Simulation summary

SrPd5Sn3 (Cmcm)
functional: r²SCAN
net magnetic moment μ: 0.0 μB/atom

Al₅FePdSr (Imm2)
functional: PBEsol
net magnetic moment μ: 0.1 μB/atom

Co₂FeNi₆ (P1̄)
functional: PBEsol
net magnetic moment μ: 1.1 μB/atom

Al₂Ba₃InO₈ (C2/m)
functional: r²SCAN
net magnetic moment μ: 0.1 μB/atom

Co₅Fe (Cmmm)
functional: r²SCAN
net magnetic moment μ: 2.1 μB/atom

Co₂Hf₃In₃ (P6̄2m)
functional: PBEsol
net magnetic moment μ: 0.0 μB/atom

Al₂Au₁₀Ca (Fmmm)
functional: r²SCAN
net magnetic moment μ: 0.0 μB/atom

BiCsHf₂Ta₅ (P4/nmm)
functional: r2SCAN+rVV10
net magnetic moment μ: 0.0 μB/atom

CdF₆FeTl (P3̄1c)
functional: r2SCAN+U
net magnetic moment μ: 0.0 μB/atom

B2 HfRu (Pm-3m)
functional: LDA
net magnetic moment μ: 0.0 μB/atom

Ba₃O₂₁Ta₂Ti₆ (P6₃/mcm)
functional: r²SCAN
remark: the magnetic order is undecided
net magnetic moment μ: 0.1 μB/atom

Y4Te3I (Cmmm)
functional: r2SCAN+rVV10
net magnetic moment μ: 0.0 μB/atom

La₂NpO₄S (R3̄m)
functional: r2SCAN+U
remark: the magnetic order is undecided
net magnetic moment μ: 0.4 μB/atom

CuPd₂V (Fmmm)
functional: r²SCAN
net magnetic moment μ: 0.0 μB/atom

MnPd₅ (Cmmm)
functional: mBEEF
net magnetic moment μ: 1.0 μB/atom

Co₂CuIn (P4/mmm)
functional: MGGAC
net magnetic moment μ: 0.8 μB/atom